When NiO4Te (#14) (temperature: 300, grain: 20) is calculated with Boltzmann equation in r2SCAN+U (remark: without scattering by spins), the orientation-averaged phonon thermal conductivity at T = 300 K from r²SCAN+U Boltzmann transport calculations is 19.56 W/(m·K), the smallest principal value of the lattice thermal conductivity tensor at 300 K from the Boltzmann transport equation with r²SCAN+U is 15.87 W/(m·K), the lattice thermal conductivity anisotropy κ_max/κ_min at 300 K (r2SCAN+U, BTE) is 1.63 and the average lattice thermal conductivity at 300 K for a grain size of 20 nm (BTE, r2SCAN+U) is 6.39 W/(m·K).

When O7Pt3Zn (#31) (temperature: 300) is calculated with Boltzmann equation in r2SCAN+U, the orientation-averaged phonon thermal conductivity at T = 300 K from r²SCAN+U Boltzmann transport calculations is 31.82 W/(m·K), the smallest principal value of the lattice thermal conductivity tensor at 300 K from the Boltzmann transport equation with r²SCAN+U is 11.70 W/(m·K), the lattice thermal conductivity anisotropy κ_max/κ_min at 300 K (r2SCAN+U, BTE) is 5.13, the mean relative phonon linewidth at 300 K (BTE, r2SCAN+U) is 0.60 % and the proportion of κ_lat due to intermode phonon tunnelling at 300 K (Boltzmann transport, r²SCAN+U) is 1.00 %.